Simulation summary

Formula, Symmetry, Method, Remark, Result
Sr3Mg2Au4Ga2, P-3m1, r2SCAN meta-GGA, -, density of states at the Fermi energy including spin-orbit interaction 0.53 per eV per atom
Te2O2SeS, Pm, TASK, -, electron effective mass 0.31 m_e
Cu3Au-type HfRh3, -, r2SCAN meta-GGA, -, Raman efficiency dS/dΩ of the most intense line 0 ×10⁻⁹ per cm per sr; Raman scattering efficiency integrated over the whole spectrum 0 ×10⁻⁹ per cm per sr
a-HfO2 with a MnTa metal gate, -, r2SCAN with HSE06 band edges, a learned potential made the glass; doubtful, Schottky barrier to the valence band 4.03 eV